Calculations on cesium plutonyl chloride (space group C2/m, monoclinic) with r²SCAN+rVV10 yield an electron DOS mass mde of 10 mₑ, a CB effective density of states at 300 K of 8.3e+20 cm^-3, a gap to the next-higher conduction band in the same spin channel of 0.16 eV, an opposite-spin CB edge relative to the overall CB minimum of 0.32 eV, a valence-band hole effective mass of 3.4 mₑ and a hole DOS mass mdh of 2.3 mₑ.

Calculations on Cs3Sn2Br7 (space group I4/mmm, tetragonal) with r²SCAN+rVV10 yield an electron DOS mass mde of 0.79 mₑ, a CB effective density of states at 300 K of 1.7e+19 cm^-3, an energy separation between the two lowest conduction bands of 0.00 eV, a valence-band hole effective mass of 0.15 mₑ, a hole DOS mass mdh of 0.43 mₑ and a Nv at 300 K of 7e+18 cm^-3.

Calculations on C38H32O4Si4 (space group P-1, triclinic) with r²SCAN+rVV10 yield an electron DOS mass mde of 1.9 mₑ, a CB effective density of states at 300 K of 6.5e+19 cm^-3, an energy separation between the two lowest conduction bands of 0.29 eV, a valence-band hole effective mass of 6.0 mₑ, a hole DOS mass mdh of 5.8 mₑ and a Nv at 300 K of 3.5e+20 cm^-3.

With r²SCAN+U, we obtain for VWO4 (space group I4_1md, tetragonal) an electron DOS mass mde of 3.9 mₑ, a CB effective density of states at 300 K of 1.9e+20 cm^-3, a gap to the next-higher conduction band in the same spin channel of 0.42 eV, an opposite-spin CB edge relative to the overall CB minimum of 0.89 eV, a valence-band hole effective mass of 2.2 mₑ and a hole DOS mass mdh of 4.9 mₑ.

Calculations on ordered Cs0.8Rb0.2Cl (space group I4/mmm, tetragonal) with r²SCAN+rVV10 yield an electron DOS mass mde of 0.42 mₑ, a CB effective density of states at 300 K of 6.9e+18 cm^-3, an energy separation between the two lowest conduction bands of 0.28 eV, a valence-band hole effective mass of 4.6 mₑ, a hole DOS mass mdh of 16 mₑ and a Nv at 300 K of 1.5e+21 cm^-3.

Calculations on Na2MnGeBr6 (space group R3, rhombohedral) with r²SCAN+U+rVV10 yield an electron DOS mass mde of 3.0 mₑ, a CB effective density of states at 300 K of 1.3e+20 cm^-3, a gap to the next-higher conduction band in the same spin channel of 0.20 eV, a valence-band hole effective mass of 2.2 mₑ, a hole DOS mass mdh of 2.1 mₑ and a Nv at 300 K of 7.6e+19 cm^-3.

With r²SCAN+rVV10, we obtain for Hg2CdS3 (space group Cc, monoclinic) an electron DOS mass mde of 0.051 mₑ, a CB effective density of states at 300 K of 2.9e+17 cm^-3, an energy separation between the two lowest conduction bands of 1.83 eV, a valence-band hole effective mass of 0.78 mₑ, a hole DOS mass mdh of 1.8 mₑ and a Nv at 300 K of 6.3e+19 cm^-3.

With r²SCAN+rVV10, we obtain for KCoUSe3 (space group Cmcm) an electron DOS mass mde of 3.3 mₑ, a CB effective density of states at 300 K of 1.5e+20 cm^-3, a gap to the next-higher conduction band in the same spin channel of 0.02 eV, a valence-band hole effective mass of 7.5 mₑ, a hole DOS mass mdh of 9.6 mₑ and a Nv at 300 K of 7.4e+20 cm^-3.

With r²SCAN+rVV10, we obtain for TiHSeBr (space group R3m, rhombohedral) an electron DOS mass mde of 5.1 mₑ, a CB effective density of states at 300 K of 2.9e+20 cm^-3, an energy separation between the two lowest conduction bands of 0.29 eV, a valence-band hole effective mass of 0.97 mₑ, a hole DOS mass mdh of 3.0 mₑ and a Nv at 300 K of 1.3e+20 cm^-3.

Calculations on HfTe4Cl6 (space group P-1, triclinic) with r²SCAN+rVV10 yield an electron DOS mass mde of 2.3 mₑ, a CB effective density of states at 300 K of 8.5e+19 cm^-3, an energy separation between the two lowest conduction bands of 1.08 eV, a valence-band hole effective mass of 2.5 mₑ, a hole DOS mass mdh of 4.7 mₑ and a Nv at 300 K of 2.5e+20 cm^-3.

With r2SCAN, we obtain for cesium heptafluoroxenate (space group P2_13, cubic) an electron DOS mass mde of 26 mₑ, a CB effective density of states at 300 K of 3.4e+21 cm^-3, an energy separation between the two lowest conduction bands of 0.00 eV, a valence-band hole effective mass of 20 mₑ, a hole DOS mass mdh of 30 mₑ and a Nv at 300 K of 4e+21 cm^-3.

With r2SCAN, we obtain for SmTmS3 (space group Pnma, orthorhombic) an electron DOS mass mde of 0.38 mₑ, a CB effective density of states at 300 K of 6e+18 cm^-3, an energy separation between the two lowest conduction bands of 0.64 eV, a valence-band hole effective mass of 0.93 mₑ, a hole DOS mass mdh of 2.1 mₑ and a Nv at 300 K of 7.5e+19 cm^-3.

Calculations on Cs2RbBi2Cl9 (space group P321, trigonal) with r²SCAN+rVV10 yield an electron DOS mass mde of 0.83 mₑ, a CB effective density of states at 300 K of 1.9e+19 cm^-3, an energy separation between the two lowest conduction bands of 0.10 eV, a valence-band hole effective mass of 1.5 mₑ, a hole DOS mass mdh of 3.1 mₑ and a Nv at 300 K of 1.3e+20 cm^-3.

With r2SCAN, we obtain for KPuGeO5 (space group C2/c, monoclinic) an electron DOS mass mde of 15 mₑ, a CB effective density of states at 300 K of 1.4e+21 cm^-3, a gap to the next-higher conduction band in the same spin channel of 0.00 eV, an opposite-spin CB edge relative to the overall CB minimum of 0.61 eV, a valence-band hole effective mass of 3.8 mₑ and a hole DOS mass mdh of 2.9 mₑ.

Calculations on FrSeF6 (space group R-3m) with r2SCAN yield an electron DOS mass mde of 4.5 mₑ, a CB effective density of states at 300 K of 2.4e+20 cm^-3, a gap to the next-higher conduction band in the same spin channel of 4.69 eV, a valence-band hole effective mass of 24 mₑ, a hole DOS mass mdh of 21 mₑ and a Nv at 300 K of 2.3e+21 cm^-3.

With r2SCAN, we obtain for DyErY2N4 (space group P2/m, monoclinic) an electron DOS mass mde of 0.59 mₑ, a CB effective density of states at 300 K of 1.1e+19 cm^-3, an energy separation between the two lowest conduction bands of 0.00 eV, a valence-band hole effective mass of 0.51 mₑ, a hole DOS mass mdh of 1.2 mₑ and a Nv at 300 K of 3.3e+19 cm^-3.

Calculations on C12H11CdCl2N5O3 (space group P-1) with r²SCAN+rVV10 yield an electron DOS mass mde of 12 mₑ, a CB effective density of states at 300 K of 9.9e+20 cm^-3, an energy separation between the two lowest conduction bands of 0.17 eV, a valence-band hole effective mass of 2.5 mₑ, a hole DOS mass mdh of 4.8 mₑ and a Nv at 300 K of 2.7e+20 cm^-3.

With r²SCAN+rVV10, we obtain for C7H7BN2O (space group P21/c) an electron DOS mass mde of 11 mₑ, a CB effective density of states at 300 K of 8.7e+20 cm^-3, an energy separation between the two lowest conduction bands of 0.00 eV, a valence-band hole effective mass of 2.9 mₑ, a hole DOS mass mdh of 4.0 mₑ and a Nv at 300 K of 2e+20 cm^-3.

With r2SCAN, we obtain for BiGa3(BO3)4 (space group R32, rhombohedral) an electron DOS mass mde of 2.4 mₑ, a CB effective density of states at 300 K of 9.6e+19 cm^-3, an energy separation between the two lowest conduction bands of 0.55 eV, a valence-band hole effective mass of 2.1 mₑ, a hole DOS mass mdh of 3.5 mₑ and a Nv at 300 K of 1.6e+20 cm^-3.

With r2SCAN, we obtain for Mg7SCl12 (space group R-3, rhombohedral) an electron DOS mass mde of 0.38 mₑ, a CB effective density of states at 300 K of 6e+18 cm^-3, an energy separation between the two lowest conduction bands of 0.96 eV, a valence-band hole effective mass of 3.3 mₑ, a hole DOS mass mdh of 9.2 mₑ and a Nv at 300 K of 7e+20 cm^-3.

Calculations on TiTaO4 (space group Pc, monoclinic) with r²SCAN+U yield an electron DOS mass mde of 2.5 mₑ, a CB effective density of states at 300 K of 9.7e+19 cm^-3, a gap to the next-higher conduction band in the same spin channel of 0.13 eV, an opposite-spin CB edge relative to the overall CB minimum of 0.35 eV, a valence-band hole effective mass of 6.6 mₑ and a hole DOS mass mdh of 5.1 mₑ.

Calculations on Na2SrPbBr6 (space group R3, rhombohedral) with r²SCAN+rVV10 yield an electron DOS mass mde of 1.3 mₑ, a CB effective density of states at 300 K of 3.7e+19 cm^-3, an energy separation between the two lowest conduction bands of 0.40 eV, a valence-band hole effective mass of 3.7 mₑ, a hole DOS mass mdh of 8.2 mₑ and a Nv at 300 K of 5.9e+20 cm^-3.

Calculations on Na9FeMo6O24 (space group R-3, rhombohedral) with r²SCAN+U yield an electron DOS mass mde of 18 mₑ, a CB effective density of states at 300 K of 2e+21 cm^-3, a gap to the next-higher conduction band in the same spin channel of 0.00 eV, an opposite-spin CB edge relative to the overall CB minimum of 1.38 eV, a valence-band hole effective mass of 19 mₑ and a hole DOS mass mdh of 10 mₑ.

Calculations on tetragonal potassium dihydrogen arsenate with r2SCAN yield an electron DOS mass mde of 0.54 mₑ, a CB effective density of states at 300 K of 9.9e+18 cm^-3, an energy separation between the two lowest conduction bands of 2.35 eV, a valence-band hole effective mass of 27 mₑ, a hole DOS mass mdh of 35 mₑ and a Nv at 300 K of 5.3e+21 cm^-3.